Calculated properties

We ran DFT-r2SCAN on Al and Cd on each other's sites in Al4CdP4Se [R3m, rhombohedral] (charge: 0) and found that its energy to exchange two nearby atoms is 0.14 eV.